DFT results

Formula & Symmetry & Theory & Remark & Result \\
\hline
Ba16BeMn7I48 & #2 & r²SCAN+U+rVV10 & - & cell volume V 2861 Å³; number of atoms in the cell 72 \\
Ca3NiVO6 & #167 & r²SCAN & - & cell volume V (hexagonal axes) 770.0 Å³; number of formula units Z 6; volume per atom 11.67 Å³ \\
ordered ScIn0.5Ga0.5O3 & #146 & GGA-PBEsol & - & cell volume V (hexagonal axes) 339.6 Å³; number of atoms in the cell 30 \\
AlRu & #166 & r²SCAN & - & cell volume V (hexagonal axes) 79.60 Å³; number of atoms in the cell 6 \\
Fe2CoNi & P4/mmm & GGA-PBEsol & - & cell volume V 43.87 Å³; number of atoms in the cell 4; volume per atom 10.97 Å³ \\
In2AlNP2 & P3m1 & PET-OMat-S (machine-learned potential) & - & cell volume V 125.8 Å³; number of atoms in the cell 6 \\
TiTaC2 & #164 & r²SCAN & - & cell volume V (Z = 3) 128.4 Å³ \\
orthorhombic copper metagermanate & - & r²SCAN+U & - & cell volume V (Z = 2) 120.7 Å³ \\
NaPrMn2O6 & #44 & r²SCAN & - & cell volume V (Z = 2) 208.6 Å³ \\
SrPtZn & #194 & r²SCAN & - & cell volume V (Z = 2) 141.0 Å³ \\
Sc4As3S & #65 & PET-MAD-S 1.6 (machine-learned potential) & - & cell volume V (16 atoms) 317.9 Å³ \\
Sn5Te7 & #12 & r²SCAN+rVV10 & - & cell volume V (24 atoms) 779.0 Å³ \\
GeP4Br4 & #216 & r²SCAN+rVV10 & - & cell volume V (36 atoms) 1245 Å³ \\
Zr4GeC2 & #63 & r²SCAN & - & cell volume V 458.4 Å³; number of atoms in the cell 28 \\
LiZnP & F-43m & LAK & - & cell volume V 191.8 Å³; number of atoms in the cell 12; volume per atom 15.98 Å³ \\
Ba3W6P7 & #38 & r²SCAN & - & cell volume V 780.8 Å³; number of formula units Z 2 \\
Y6PO12 & #148 & HSE & - & cell volume V (hexagonal axes) 731.4 Å³; number of atoms in the cell 57 \\
Na6O2S & P-31m & MACE-MPA-0 (machine-learned potential) & - & cell volume V 185.4 Å³; number of atoms in the cell 9 \\
Pb3GeSn2 & #156 & PET-OMat-S (machine-learned potential) & - & cell volume V (6 atoms) 227.6 Å³; volume per atom 37.94 Å³ \\
Ga2AlAsSb2 & #119 & PET-MAD-S 1.6 (machine-learned potential) & - & cell volume V 262.1 Å³; number of atoms in the cell 12 \\
Ba3MoS6 & C2/m & GGA-PBEsol & - & cell volume V (20 atoms) 536.9 Å³ \\
gallium monoarsenide & - & PET-OMat-S (machine-learned potential) & - & cell volume V (Z = 4) 190.6 Å³ \\
rutile MgF2 & P42/mnm & GGA-PBE & - & cell volume V 67.67 Å³; number of formula units Z 2; volume per atom 11.28 Å³ \\
Sm4CoPd4As5 & #63 & GGA-PBE & - & cell volume V 1118 Å³; number of atoms in the cell 56 \\
GdFe2 & F-43m & GGA-PBEsol & - & cell volume V 361.9 Å³; number of formula units Z 8 \\
LaIr3Rh2 & #65 & GGA-PBEsol & - & cell volume V 206.6 Å³; number of atoms in the cell 12 \\
Co2SnSe3S & #8 & r²SCAN & - & cell volume V 335.9 Å³; number of formula units Z 2 \\
Cu2ZnSnS3Se & Cc & SG4 & - & cell volume V (Z = 4) 645.9 Å³; volume per atom 20.18 Å³ \\
Tl(SO4)(OH) & #1 & r²SCAN & - & cell volume V 197.9 Å³; number of formula units Z 2 \\
Ra2ZrTiO6 & #225 & r²SCAN & - & cell volume V 568.9 Å³; number of formula units Z 4 \\
K2Sn2O3 & #53 & r²SCAN+rVV10 & - & cell volume V 287.4 Å³; number of atoms in the cell 14; volume per atom 20.53 Å³ \\
Ni3SeO6 & R3 & BLYP & not the ground state & cell volume V (hexagonal axes) 313.9 Å³; number of formula units Z 3 \\